Computed values

We ran r2SCAN+rVV10 on triclinic C8H10N2O4 (P-1, No. 2) and found that its volume of the conventional unit cell (48 atoms) is 408.0 Å³.
We ran DFT-PBEsol on monoclinic Pb3Sn2Se2Te3 (C2/m, No. 12) and found that its unit-cell volume is 607.9 Å³ and its number of formula units Z is 2.
We ran DFT-PBEsol on cubic V2Ti2O7 (Fd-3m, No. 227) and found that its cell volume is 861.1 Å³, its number of formula units Z is 8 and its volume per atom is 9.785 Å³.
When rhombohedral VMoN2 (R-3m, No. 166) is calculated with MACE-MPA-0 (machine-learned potential), the conventional cell volume (hexagonal axes, Z = 3) is 113.1 Å³ and the volume per atom is 9.428 Å³.